First-principles data

[MACE-MPA-0 (machine-learned potential)] Ag2K2SeTe (P-6m2, #187): second-order elastic constant C44 = 8.60 GPa, Hill-averaged Poisson ratio = 0.260, vL (polycrystal) = 2.941 km/s, aggregate shear-wave velocity VS = 1.675 km/s, elastic-constant Debye temperature TD = 176.3 K
[PET-OMat-S (machine-learned potential)] FeLu4Mg3 (P4/mmm, #123), on the lattice of Lu4FeZn3: second-order elastic constant C44 = 41.80 GPa, Hill-averaged Poisson ratio = 0.335, vL (polycrystal) = 3.895 km/s, aggregate shear-wave velocity VS = 1.940 km/s, elastic-constant Debye temperature TD = 237.6 K